Calculated properties

Q: What does DFT (r2SCAN) give for ordered Zr0.25Ti0.75N (Cmmm)?
A: The rms displacement along one axis at 0 K (Zr) is 0.031 Å, the rms displacement along one axis at 0 K (Ti) is 0.041 Å and the rms displacement along one axis at 0 K (N) is 0.050 Å.

Q: What does DFT-PBEsol give for Co4Rh5Pt (Amm2)?
A: The shear modulus is 114 GPa and the Young's modulus is 298 GPa.

Q: What does DFT (LDA) give for Cu3BiSe4 (I-42m)?
A: The formation energy is -0.15 eV per atom.

Task: estimate the r2SCAN+D3(BJ) result for ZrPt2S2Se4 (Cm).
Answer: volume 21.9 Å³ per atom

Q: What does hybrid DFT (HSE06) give for amorphous Si89Y11 oxide (remark: a learned potential made the glass)?
A: The calculated gap with tail states is 6.073 eV.

Task: estimate the DFT (r2SCAN) result for La2Pd3AuZn4 (P-4m2) (remark: metallic, and in good metals electrons carry most of the heat).
Answer: bulk over shear modulus 8.07, longitudinal sound speed 3.54 km/s, transverse sound speed 1.15 km/s, mean sound speed 1.31 km/s, Debye temperature 145 K and minimum lattice thermal conductivity 0.45 W/(m K)

Q: What does r2SCAN+rVV10 give for P63/mmc Tl(10-10) on F-43m AlP(110)?
A: The shortest distance across is 2.79 Å and the interface dipole is -1.12 eV.

Q: What does SCAN give for alpha-hafnium metal?
A: The bulk modulus is 113 GPa.
Measurements on Hf (P63/mmc) find a bulk modulus of 109 GPa (300 K).

Task: estimate the DFT (r2SCAN) result for lutetium sesquioxide (Lu2O3) (R-3c).
Answer: energy above hull 44 meV/atom, cohesive energy 7.25 eV/atom and density 9.72 g/cm³
When Lu2O3 (cubic, Ia-3) is measured, the density is 9.481 g/cm³.

Task: estimate the r2SCAN+rVV10 with HSE06 band edges result for Pm-3m NbO(100) on P42/nmc ZrO2(001) (remark: this method failed a lab check: a barrier's change between two metals on one substrate).
Answer: electron barrier 1.17 eV and hole barrier 4.53 eV

Task: estimate the DFT (r2SCAN) result for Sr2Ir3PtGa4 (P-4m2).
Answer: resistivity times mean free path along worst axis 29.5 ×10⁻¹⁶ Ω m²

Task: estimate the DFT (r2SCAN) result for a Mn3GeC(101) slab (I4/mcm) (terminated by half a layer of C over Mn).
Answer: tensile surface stress averaged over directions 0.3 N/m

Q: What does DFT (r2SCAN) give for a Ca2MnAl3(01-15) slab (R-3m)?
A: The surface energy is 1.14 J/m².

Q: What does r2SCAN with HSE06 band edges give for the point defect v_Mg in magnesium metaphosphate (MgP2O6) (C2/c) (site 4c at 0.25 0.25 0) (remark: further charges may be stable)?
A: The zero phonon line (electron capture at charge -1) is 4.64 eV, the relaxation energy (electron capture at charge -1) is 1.47 eV, the mean phonon energy (electron capture at charge -1) is 110 meV, the lower bound on the Huang Rhys factor (electron capture at charge -1) is 13.4, the classical barrier to nonradiative capture (electron capture at charge -1) is 1.70 eV and the emission peak if radiative (electron capture at charge -1) is 3.17 eV.

Task: estimate the r2SCAN+rVV10 result for Na2PdBr5 (Cmcm).
Answer: plasma frequency 2.22 eV, rms Fermi velocity 8.08 ×10⁵ m/s, resistivity times mean free path 80.4 ×10⁻¹⁶ Ω m², lowest plasma frequency 0.14 eV, highest plasma frequency 3.83 eV and resistivity times mean free path along best axis 27.0 ×10⁻¹⁶ Ω m²

Task: estimate the DFT (r2SCAN) result for neptunium dodecaboride (NpB12) (Fm-3m).
Answer: site moments (Np) 3.10 μB

Q: What does DFT (r2SCAN) give for BaIn3Ga (I4mm)?
A: The reflectance (450 nm) is 66 %, the reflectance (550 nm) is 61 %, the reflectance (633 nm) is 59 % and the reflectance (650 nm) is 59 %.

Task: estimate the DFT (r2SCAN) result for LuRuH4 (Ama2).
Answer: plasma frequency 3.77 eV, rms Fermi velocity 6.75 ×10⁵ m/s, resistivity times mean free path 24.5 ×10⁻¹⁶ Ω m², lowest plasma frequency 1.11 eV, highest plasma frequency 6.32 eV and resistivity times mean free path along best axis 8.76 ×10⁻¹⁶ Ω m²

Task: estimate the hybrid DFT (HSE06) result for SmCoH6 (R-3m) (remark: 4f levels left out).
Answer: calculated band gap 2.60 eV

Q: What does PBEsol+DMFT at 600 K with a fixed double counting give for HfTiMn3Si (R3m) (double counting: fixed, bands: pbesol, kelvin: 600)?
A: The magnetic ions' share of the states at the poorer edge of the gap by DMFT, taken as 0 if there is no gap or a wide band sets it is 0.00 %.

Q: What does hybrid DFT (HSE06) give for the (Ta_Hf + Sr_Hf) complex in ordered Hf0.5Zr0.5O2 (Pc) (an ordered alloy) (remark: the host may rearrange around Sr_Hf–Ta_Hf(+2))?
A: The net spin moment (charge +2) is 1 μB.

Task: estimate the r2SCAN+rVV10 with HSE06 band edges result for the Bi2Se3/GaS vdW heterojunction (remark: this method failed a lab check: barrier for holes).
Answer: hole barrier from the lower sheet into the upper -0.513 eV

Task: estimate the hybrid DFT (HSE06) result for rubidium calcium trifluoride (RbCaF3) (Pm-3m).
Answer: calculated band gap 8.57 eV
When it is measured, the band gap is 10.9 eV.

Q: What does DFT (r2SCAN) give for Sc2HfCo2 (Cmmm)?
A: The quadrupole coupling size (Hf) is 110 MHz, the highest NQR line (Hf) is 23.6 MHz, the field gradient Vzz (Co) is 0.41 ×10²¹ V/m², the field gradient's asymmetry (Co) is 0.09, the quadrupole coupling size (Co) is 4.15 MHz and the highest NQR line (Co) is 0.888 MHz.